Calculations on Sb8Te3 [R-3m] with RPBE (remark: on (0001)) yield an areal double-layer capacitance Cdl from DFT-RPBE of 11.3 μF/cm² and a PZC (RPBE) of -0.58 V.